Simulation summary

[RPA, on RPBE's structures] AlGeLa (I4_1md), (112) face: RPA adsorption energy of CO = -0.34 eV
[RPA, on RPBE's structures] Rh2CuZn3 (Cmmm), (010) surface (remark: relaxed again to a volume 8% larger than its try's): RPA adsorption energy of CO = -1.40 eV